When Ge₉Sn₂Si (Cm, No. 8) is calculated with DFT (LDA), the unit cell volume is 569.4 Å³, the number of formula units Z is 2 and the volume per atom is 23.72 Å³. We ran PET-OMat-S (machine-learned potential) on ordered BeSe₀.₂₅S₀.₇₅ (P-43m, No. 215) and found that its cell volume V (8 atoms) is 121.5 Å³. We ran DFT-r2SCAN on TbPtIn (P-62m, No. 189) and found that its volume of the conventional unit cell is 195.3 Å³ and its number of atoms in the cell is 9. We ran DFT-r2SCAN on BaSc₃₁S₃₂ (Pm, No. 6) and found that its cell volume is 1219 Å³ and its number of formula units Z is 1. We ran DFT-PBE on HfZrCN (R3m, No. 160) and found that its conventional cell volume (hexagonal axes) is 148.5 Å³ and its number of formula units Z is 3. We ran r2SCAN+rVV10 on TaHfS₃Se (P3m1, No. 156) and found that its cell volume is 129.3 Å³ and its number of formula units Z is 1. When W₃Mo (P2/m, No. 10) is calculated with PET-OMat-S (machine-learned potential), the unit cell volume is 64.31 Å³ and the number of formula units Z is 1. We ran DFT-PBE on TbNiSi (Pnma, No. 62) and found that its unit cell volume (12 atoms) is 207.4 Å³. When MnZn₆Al (P4/mmm, No. 123) is calculated with DFT-r2SCAN, the unit cell volume (8 atoms) is 115.1 Å³. When Ba₂CdSb₂ (Cmc2₁, No. 36) is calculated with DFT-PBEsol, the volume of the unit cell is 733.0 Å³ and the number of atoms in the cell is 20. When Cd₂MnBr₆ (P-31m, No. 162) is calculated with r2SCAN+U+rVV10, the cell volume V (Z = 1) is 253.3 Å³. When Na₃WO₄Cl (P4/nmm, No. 129) is calculated with DFT-r2SCAN, the unit cell volume (Z = 2) is 295.9 Å³. We ran r2SCAN+rVV10 on PdNiSi (P4/nmm, No. 129) and found that its volume of the conventional unit cell (Z = 2) is 74.74 Å³. We ran rev-vdW-DF2 on SrPd₂SiP (I4mm, No. 107) and found that its volume of the unit cell (Z = 2) is 181.5 Å³. When Ta₆CN₅ (Amm2, No. 38) is calculated with DFT-PBEsol, the conventional cell volume (Z = 2) is 272.5 Å³ and the volume per atom is 11.35 Å³. When Y₃Cu₂Au (P4/mmm, No. 123) is calculated with HSEsol, the unit cell volume (Z = 1) is 127.6 Å³ and the volume per atom is 21.27 Å³. We ran DFT-PBEsol on Ce₂NiSi₃ (P-6m2, No. 187) and found that its conventional cell volume is 110.9 Å³ and its number of formula units Z is 1. We ran DFT-r2SCAN on YHfSi (P4/nmm, No. 129) and found that its conventional cell volume (Z = 2) is 134.6 Å³. We ran DFT-HSE06 on ordered LaNiSn₀.₅Si₀.₅N (P4mm, No. 99) and found that its cell volume is 131.7 Å³ and its number of atoms in the cell is 8. When ScHfTi₂CoPd₁₁ (Amm2, No. 38) is calculated with DFT-r2SCAN, the conventional cell volume (32 atoms) is 482.2 Å³. When Na2NiFeO4 (I-4) is calculated with r2SCAN+U, the unit cell volume is 209.4 Å³, the number of atoms in the cell is 16 and the volume per atom is 13.09 Å³. When Ca₂AgO₃ (Aem2, No. 39) is calculated with DFT-r2SCAN, the conventional cell volume (Z = 8) is 650.9 Å³. When Ag₃Cu₃Sn₂ (Pmm2, No. 25) is calculated with MACE-MPA-0 (machine-learned potential), the unit cell volume is 136.7 Å³ and the number of atoms in the cell is 8. We ran DFT-r2SCAN on V₂PtGa (P4/mmm, No. 123) and found that its unit cell volume is 57.24 Å³ and its number of atoms in the cell is 4. When 3R-CaSi₂ is calculated with DFT-r2SCAN, the volume of the unit cell (hexagonal axes, 9 atoms) is 201.7 Å³. When Zn₂SnO₄ (R-3, No. 148) is calculated with DFT-HSE06, the cell volume V (hexagonal axes) is 1647 Å³ and the number of atoms in the cell is 126. When Pb₂AuO₂I (R-3m, No. 166) is calculated with DFT-r2SCAN, the volume of the conventional unit cell (hexagonal axes, Z = 3) is 447.5 Å³. When BaBiI (P4/nmm, No. 129) is calculated with rev-vdW-DF2, the conventional cell volume is 231.3 Å³ and the number of atoms in the cell is 6. We ran DFT-r2SCAN on Sc2NiAl (Fm-3m) and found that its volume of the unit cell is 283.4 Å³ and its number of formula units Z is 4. We ran DFT-HSE06 on RbBiCl6 (R-3m) and found that its unit-cell volume (hexagonal axes) is 854.8 Å³ and its number of formula units Z is 3. We ran DFT-PBEsol on Rb₂NaRhCl₆ (P-3m1, No. 164) and found that its cell volume is 277.0 Å³ and its number of atoms in the cell is 10. We ran r2SCAN+D4 on Li₃SbTe₃ (P2₁3, No. 198) and found that its cell volume V is 746.5 Å³ and its number of formula units Z is 4.